Computed values

O6WY2 (P212121, no. 19), Mg on the Y site, under growth conditions most conducive to the defect, on the 4a site at (0.02, 0.1, 0.47) / r2SCAN with HSE06 band edges / charge-state +1 formation energy (EF at the VB maximum) 1.11 eV / charge-state 0 formation energy (EF at the VB maximum) 1.97 eV / charge-state -1 formation energy (EF at the VB maximum) 3.30 eV
Ge(TeO3)2 (P21/c) / r²SCAN / max. phonon frequency 800 1/cm / highest zone-center longitudinal optical phonon frequency 798 1/cm / average phonon frequency 383 1/cm / θD (from mean phonon frequency) 734 K / largest phonon DOS gap 52 1/cm / vibrational zero-point energy 71.1 meV atom⁻¹
Ba2F10Mg3 (C2/m, no. 12), free holes / HSE06+SOC (remark: The holes are so heavy that they may hop rather than move in bands, which the calculation assumes) / S (600 K, doping 1e+18 cm⁻³) 814 μV/K / S (600 K, doping 1e+19 cm⁻³) 616 μV/K / S (600 K, doping 1e+20 cm⁻³) 418 μV/K / S (600 K, doping 1e+21 cm⁻³) 222 μV/K
AlGaS2Se2Sr (Ama2, no. 40) / r²SCAN / static dielectric constant 8.9
AgO6TaTe (P-31c, no. 163) / r2SCAN+SOC (remark: The undoped crystal's own electrons and holes change the coefficient by 10 μV/K or more up to 10¹⁹ per cm³ at 900 K, and the second set's often at heavier doping and lower temperature too. Those values, of which some even have their sign reversed, hang on the gap, and on giving electrons and holes the same relaxation time. r2SCAN usually makes a gap too narrow. HSE06 gives these bands a gap of 2.26 eV) / relaxation-time-normalized electrical conductivity of the undoped crystal at 600 K 0.00051 ×10¹⁸ per Ω m s / relaxation-time-normalized electrical conductivity of the undoped crystal at 900 K 0.028 ×10¹⁸ per Ω m s
AuLa2Si (P21/m, no. 11) / r²SCAN / DOS at EF 1.09 per eV per atom
AgPd14Sb (P4/mmm, no. 123) / r²SCAN / 450 nm reflectance 61 % / 550 nm reflectance 65 % / 633 nm reflectance 67 % / 650 nm reflectance 68 %
CoH6KSr (F-43m, no. 216), Ca on the K site, chemical potentials set by the host's decomposition products / r2SCAN with HSE06 band edges (remark: further charges may be stable) / defect formation energy at mid-gap -1.58 eV
Na2Au2Zn (Immm) / r²SCAN / magnitude of the Zn quadrupole coupling constant 24.3 MHz / highest Zn NQR frequency 6.46 MHz
Nb2Ru3V (P4/mmm, no. 123) / r²SCAN / interband ε2 at 3 eV 30 / interband ε2 at 5 eV 16
Cd3S4TeZn2 (R3m, no. 160) / PET-OMat-S+D3(BJ) (machine-learned potential) / lowest zone-centre optic mode frequency (negative when imaginary) 24.63 1/cm
PrMnO4 (I41/amd) / r²SCAN / modulus of elasticity in shear 38 GPa / E-modulus 103 GPa
Na5O5U (C2/m, no. 12) / r²SCAN / net spin moment 0.00 μ_B/atom
Cs2B12H12 (Fm-3), at 300 K / r²SCAN / cubic force at classical thermal amplitudes (% of harmonic) 16
B2HoOs (Pnma, no. 62) / r²SCAN / C_abs/V of a small sphere in water (400–700 nm) 12 μm²/μm³ / C_abs/V of a small sphere in water (700–1350 nm) 4.6 μm²/μm³
In2N2Ti3V (P3m1, no. 156) / r2SCAN+SOC / MCA constant 0.092 MJ/m³ / magnetic anisotropy ΔE 0.065 meV per magnetic atom